First-principles data

## Rb<sub>3</sub>InBi<sub>2</sub> [Ibam, orthorhombic]
r²SCAN results
conventional cell volume: 1116 Å³
number of atoms in the cell: 24
volume per atom: 46.52 Å³

## La<sub>3</sub>SiSb [Cmmm, orthorhombic]
r2SCAN+rVV10 results
cell volume (20 atoms): 614.8 Å³
volume per atom: 30.74 Å³

## HfNb<sub>2</sub>WC<sub>4</sub> [Cm, monoclinic]
vdW-DF-cx results
conventional cell volume: 178.7 Å³
number of formula units Z: 2

## Ta3NbMo8 [Immm]
r²SCAN results
volume of the conventional unit cell: 391.9 Å³
number of atoms in the cell: 24
volume per atom: 16.33 Å³